First-principles data

1. BaCaLaNbO₆ (Cm, monoclinic): r2SCAN+D3(BJ)-ATM unit-cell volume 301.7 Å³, number of atoms in the cell 20, volume per atom 15.08 Å³